Calculated properties

We ran r2SCAN+U on o-MnDyO3 and found that its m_e* is 1.50 m_0.
We ran r2SCAN+U on RbFeS2O8 [C2/m] and found that its m_e* is 31.00 m_0.
We ran DFT-r2SCAN on Sn7Ti3O20 [Cmmm] and found that its m_e* is 2.00 m_0.
When AlPS3Se [P1] is calculated with DFT (LDA), the m_e* is 0.81 m_0.
We ran r2SCAN+U on NbTaCoO6 [P4_2nm] and found that its m_e* is 2.30 m_0.
When Pb2SeBr2 [R-3m] is calculated with HLE17, the m_e* is 0.38 m_0.
When Zr4Sr3BaO12 [Amm2] is calculated with DFT-r2SCAN, the m_e* is 0.64 m_0.
We ran DFT-HSE06 on Sc2LaO4I [P4/mmm] and found that its m_e* is 0.70 m_0.
When Cs2SiF6 [Fm-3m] (on the lattice of Cs2RuF6) is calculated with DFT (LDA), the m_e* is 0.48 m_0.
We ran AM05 on InGaV2O8 [C2/m] and found that its m_e* is 2.61 m_0.
When CeBaCs2O4 [P2/m] is calculated with DFT-r2SCAN, the m_e* is 39.00 m_0.
When MnCaBaO4 [I4mm] (+1% [001] uniaxial strain) is calculated with DFT-r2SCAN (remark: doubtful), the m_e* is 0.41 m_0.
We ran r2SCAN+rVV10 on LiOsCl6 [C2/m] and found that its m_e* is 3.60 m_0.
When H3Br2I [Cmc2_1] is calculated with r2SCAN+rVV10, the m_e* is 0.46 m_0.
When PbRaF4 [P4/nmm] is calculated with r2SCAN+rVV10, the m_e* is 0.63 m_0.
We ran r2SCAN+rVV10 on HgBaGeS4 [Ama2] and found that its m_e* is 0.58 m_0.
We ran r2SCAN+rVV10 on Al2Ba3As4 [C2/c] and found that its m_e* is 0.93 m_0.
We ran r2SCAN+rVV10 on ordered Ba0.8Ca0.2Cl2 [R-3m] and found that its m_e* is 1.10 m_0.
We ran AM05 on Y3BiO6 [R-3] and found that its m_e* is 2.70 m_0.
We ran DFT-r2SCAN on AuNa2CsO2 [Pnnm] and found that its m_e* is 0.61 m_0.
When Li2Cd3Br8 [C2/m] is calculated with r2SCAN+rVV10, the m_e* is 0.33 m_0.
When Al2SeSCl2 [Cm] is calculated with r2SCAN+rVV10, the m_e* is 0.49 m_0.
When PdAs2 [C2/c] is calculated with DFT-r2SCAN, the m_e* is 0.21 m_0.
When In2Ga5As7 [R3m] is calculated with DFT-r2SCAN (remark: doubtful: the gap is so narrow that the bands may be inverted), the m_e* is 0.03 m_0.
We ran DFT-r2SCAN on MgZn4Te5 [I-4] and found that its m_e* is 0.13 m_0.
When AlInAuAgS2Se2 [C2] is calculated with PBEsol+D3, the m_e* is 0.17 m_0.
When Sr2Fe2As2N [C2/m] is calculated with DFT-r2SCAN, the m_e* is 1.30 m_0.
When ZnSnSSe [P3m1] (+1% equibiaxial strain in (0001)) is calculated with DFT-HSE06, the m_e* is 0.51 m_0.
When Tl2PtBrCl3 [Amm2] is calculated with r2SCAN+rVV10, the m_e* is 0.71 m_0.
When C12H8AgN5O3 [C2] (P = 3 GPa) is calculated with r2SCAN+D3(BJ), the m_e* is 1.87 m_0.
We ran r2SCAN+U on SnNiO3 [R-3] and found that its m_e* is 0.29 m_0.
When ZnMgSeS [R3m] is calculated with DFT-r2SCAN, the m_e* is 0.19 m_0.